Computed values

- BaAgP (P63/mmc): r2SCAN+rVV10 CBM effective mass 0.52 mₑ
- In<sub>2</sub>GaAlSe<sub>4</sub> (C2): GGA-PBEsol CBM effective mass 0.31 mₑ
- K<sub>3</sub>Cd<sub>2</sub>PdF<sub>9</sub> (P-3m1): r²SCAN CBM effective mass 2.60 mₑ
- tetragonal CHN: HSE06+D3 CBM effective mass 0.99 mₑ
- C<sub>16</sub>H<sub>2</sub>Br<sub>2</sub>F<sub>10</sub>N<sub>4</sub> (P-1): r2SCAN+rVV10 CBM effective mass 16.00 mₑ
- P2S2Se (R-3m): HLE17 CBM effective mass 0.20 mₑ
- KTe<sub>2</sub>O<sub>6</sub> (C2/m): r²SCAN CBM effective mass 1.20 mₑ
- BaMg<sub>2</sub>P<sub>2</sub> (I4/mmm): r²SCAN CBM effective mass 0.36 mₑ
- Al<sub>5</sub>P<sub>2</sub>As<sub>3</sub> (I-4m2): HSE (remark: doubtful) CBM effective mass 0.32 mₑ
- SrCaNCl (R-3m): r²SCAN CBM effective mass 0.57 mₑ
- KICl<sub>2</sub> (P6<sub>3</sub>/mmc): LDA CBM effective mass 0.80 mₑ
- NbS<sub>2</sub>Cl<sub>2</sub> (C2/m): r2SCAN+rVV10 CBM effective mass 2.00 mₑ